Simulation summary

- YAu2 (I4/mmm): r2SCAN volume of the unit cell (6 atoms) 125.3 Å³, volume per atom 20.88 Å³
- Rb2GaF5 (P4/mmm): HSE06 conventional cell volume (Z = 1) 155.2 Å³, volume per atom 19.40 Å³
- Y4SnSbS2 (P2/m): HSE06 unit-cell volume (8 atoms) 203.0 Å³, volume per atom 25.38 Å³
- GaTa (Cmmm): MACE-MPA-0 (machine-learned potential) unit cell volume (4 atoms) 67.18 Å³, volume per atom 16.80 Å³
- Ba3SrIn2Ga2O10 (P1): PBEsol unit cell volume 276.2 Å³, number of formula units Z 1
- SiO2 (C2): PBE volume of the conventional unit cell 419.3 Å³, number of formula units Z 8
- TlPF6 (R-3m): r2SCAN volume of the conventional unit cell (hexagonal axes, Z = 3) 358.6 Å³
- MgS (P42/mnm): PBEsol cell volume V (8 atoms) 188.0 Å³
- Nd3Ga3Ge2O10S3 (P-62c): revPBE+D3 unit-cell volume (Z = 2) 646.4 Å³
- CoPd2 (C2/m): EAM (force field) unit cell volume 165.0 Å³, number of atoms in the cell 12
- WReO6 (I4/mmm): MACE-MPA-0 (machine-learned potential) conventional cell volume (Z = 2) 223.7 Å³
- (C4H6O4)(HCl)2 (P-1): r²SCAN+D4 cell volume (18 atoms) 202.1 Å³
- A15 Zr3Au (Pm-3n): r²SCAN+D3 cell volume V (Z = 2) 164.3 Å³
- CuCo5 (Cmmm): r2SCAN unit cell volume 131.3 Å³, number of formula units Z 2, volume per atom 10.94 Å³
- Sc2Ga3AlN6 (C2/m): MACE-MPA-0 (machine-learned potential) conventional cell volume 242.5 Å³, number of atoms in the cell 24, volume per atom 10.11 Å³
- SrCu3 (R-3m): r2SCAN unit cell volume (hexagonal axes, 12 atoms) 237.0 Å³, volume per atom 19.75 Å³
- SmZn3 (P63/mmc): PBE cell volume (8 atoms) 157.2 Å³, volume per atom 19.65 Å³
- BaMgO2 (P4/nmm): rigid-ion Morse (force field) volume of the unit cell (Z = 2) 121.8 Å³
- RhSbS3 (Pnma): r2SCAN unit cell volume (Z = 4) 401.2 Å³
- TiRh2Ga (I4/mmm): mBEEF unit-cell volume 111.2 Å³, number of atoms in the cell 8
- Cs2CdTcCl6 (Fm-3m): r2SCAN cell volume (Z = 4) 1171 Å³
- GaPbBi (I4mm): r²SCAN+rVV10 unit cell volume (Z = 2) 160.3 Å³
- ordered InP0.5Sb0.5 (P-4m2): LDA conventional cell volume (4 atoms) 116.4 Å³, volume per atom 29.10 Å³
- AgNbO3 (Pm-3m): r2SCAN volume of the conventional unit cell 62.15 Å³, number of atoms in the cell 5